Simulation summary

Q: What does DFT (PBEsol) give for BaCoAuP in P4/nmm?
A: The elastic constant C12 is 55.33 GPa, the elastic constant C13 is 47.95 GPa, the elastic constant C33 is 116.2 GPa, the elastic constant C44 is 19.63 GPa, the Poisson's ratio (Hill average) is 0.311 and the longitudinal speed of sound in a polycrystal is 3.786 km/s.

Q: What does DFT (PBEsol) give for MnS in Fm-3m (remark: not the ground state)?
A: The elastic constant C12 is 14.79 GPa, the elastic constant C44 is 34.93 GPa, the largest spin moment on one atom is 3.865 μB, the Poisson's ratio (Hill average) is 0.198, the longitudinal speed of sound in a polycrystal is 5.090 km/s and the transverse speed of sound in a polycrystal is 3.123 km/s.
In experiments on it, the C12 is 74 GPa (NaCl structure), the C44 is 52 GPa (NaCl structure) and the ordered moment is 5 μB (α, for Mn, 4.2 K).